GGA-PBEsol gives BiClNdO₄Sb (space group No. 139) a volume of the conventional unit cell of 517.2 Å³ and a number of atoms in the cell of 32.
WC gives N₅SiZr₄ (space group No. 166) a unit cell volume (hexagonal axes) of 335.5 Å³ and a number of formula units Z of 3.
GGA-PBEsol gives CoScTe (space group No. 215) a volume of the conventional unit cell of 229.4 Å³, a number of formula units Z of 4 and a volume per atom of 19.12 Å³.
r²SCAN gives In₂Na₂S₆Zr (space group No. 12) a conventional cell volume of 499.2 Å³ and a number of formula units Z of 2.